Ti₂CaBaO₆ [Amm2]
functional: r²SCAN
total spin moment: 0.00 μB per formula unit

gadolinium disulfide (GdS₂) [P2₁/c]
functional: r²SCAN+rVV10
total spin moment: 0.00 μB per formula unit

RbReO4 [I41/a]
functional: r²SCAN+rVV10
total spin moment: 0.00 μB per formula unit

Pd₄Y₄Lu₃ [P4/mbm]
functional: r²SCAN
remark: the magnetic order is undecided
total spin moment: 2.48 μB per formula unit

Dy2Ir3Ga9 [Cmcm]
functional: r²SCAN
remark: 4f moments left out
total spin moment: 0.00 μB per formula unit

La₈P₃I₉ [C2/m]
functional: r²SCAN+rVV10
total spin moment: 0.00 μB per formula unit

Sc₃SbTe₃ [I4₁32]
functional: r²SCAN
total spin moment: 0.00 μB per formula unit

CrNb₃C₂N₂ [P3m1]
functional: MS-B86bl
remark: another spin order may be lower
total spin moment: 2.13 μB per formula unit

SnCo₃Fe₂ [P3̄m1]
functional: PBEsol+SOC
total spin moment: 10.18 μB per formula unit

IrLa₂Si₂ [Cc]
functional: PBE
total spin moment: 0.00 μB per formula unit

InAg₂Pr [Fm3̄m]
functional: r²SCAN
remark: not the ground state; doubtful: the run may have ended in a false, metastable or unconverged electronic or spin state
total spin moment: 2.24 μB per formula unit

RuMnSrP₂ [I4̄m2]
functional: LDA
remark: not the ground state
total spin moment: 0.12 μB per formula unit

PtHfIrO6 [P21/c]
functional: r²SCAN+rVV10
total spin moment: 0.16 μB per formula unit

BiGe₂O₆ [P3̄1m]
functional: r²SCAN+rVV10
total spin moment: 0.00 μB per formula unit

ScSbF₈ [C2/m]
functional: r²SCAN
total spin moment: 0.00 μB per formula unit

Bi2RuCoO6 [C2/m]
functional: TPSS
remark: another spin order may be lower
total spin moment: 1.96 μB per formula unit